Calculated properties

r²SCAN+rVV10 gives Ca₂Sb (space group P4/nmm) a width of the hyperbolic region of 0.00 eV and an interband ε2 averaged over 800–2500 nm of 3.5.
DFT (r2SCAN) gives Au₄CuGa₃Sr₂ (space group P4̄m2) a width of the hyperbolic region of 0.00 eV and an interband ε2 averaged over 800–2500 nm of 32.
DFT (r2SCAN) predicts that CuPdSr (space group P6̄m2) has a width of the hyperbolic region of 0.00 eV and an interband ε2 averaged over 800–2500 nm of 7.8.
DFT (r2SCAN) predicts that Y2PdGe6 (space group Amm2) has a width of the hyperbolic region of 0.00 eV and an interband ε2 averaged over 800–2500 nm of 44.
DFT (r2SCAN) predicts that Bi₄Pt₃ (space group C2/m) has a width of the hyperbolic region of 0.00 eV and an interband ε2 averaged over 800–2500 nm of 55.
r²SCAN+rVV10 gives BaBi₃Ga (space group Pmn2₁) a width of the hyperbolic region of 0.00 eV and an interband ε2 averaged over 800–2500 nm of 41.
DFT (r2SCAN) gives Y2Au4Zn3 (space group Cmce) a width of the hyperbolic region of 0.00 eV and an interband ε2 averaged over 800–2500 nm of 52.
DFT (r2SCAN) gives In₂Mg₃Sn₃ (space group C2) a width of the hyperbolic region of 0.00 eV and an interband ε2 averaged over 800–2500 nm of 91.
DFT (r2SCAN) gives MgRh₅Zn₄ (space group P4/mmm) a width of the hyperbolic region of 0.00 eV and an interband ε2 averaged over 800–2500 nm of 18.
DFT (r2SCAN) gives Sr2MgNi4Ge3 (space group P-4m2) a width of the hyperbolic region of 0.00 eV and an interband ε2 averaged over 800–2500 nm of 30.
DFT (r2SCAN) predicts that Al₄Ba₂GeZn₃ (space group P4̄m2) has a width of the hyperbolic region of 0.00 eV and an interband ε2 averaged over 800–2500 nm of 35.
DFT (r2SCAN) gives CaAg2AlS4 (space group I-42m) a width of the hyperbolic region of 0.00 eV and an interband ε2 averaged over 800–2500 nm of 3.5.
DFT (r2SCAN) gives MoNb₄Ta₂ (space group P1̄) a width of the hyperbolic region of 0.00 eV and an interband ε2 averaged over 800–2500 nm of 27.
DFT (r2SCAN) gives Er₂Ni₁₂P₇ (space group P6̄) a width of the hyperbolic region of 0.00 eV and an interband ε2 averaged over 800–2500 nm of 41.
DFT (r2SCAN) gives Cu₂GaLaSi (space group I4mm) a width of the hyperbolic region of 0.00 eV and an interband ε2 averaged over 800–2500 nm of 19.
r²SCAN+rVV10 predicts that La₃STe₂ (space group P3̄m1) has a width of the hyperbolic region of 0.00 eV and an interband ε2 averaged over 800–2500 nm of 14.
DFT (r2SCAN) predicts that GaLa₂Pd₄Sn₃ (space group P4̄m2) has a width of the hyperbolic region of 0.00 eV and an interband ε2 averaged over 800–2500 nm of 30.
DFT (r2SCAN) gives CuHfTi₄ (space group P4/mmm) a width of the hyperbolic region of 0.00 eV and an interband ε2 averaged over 800–2500 nm of 50.
DFT (r2SCAN) gives C₂HfSb₂Ti₃ (space group P3m1) a width of the hyperbolic region of 0.00 eV and an interband ε2 averaged over 800–2500 nm of 32.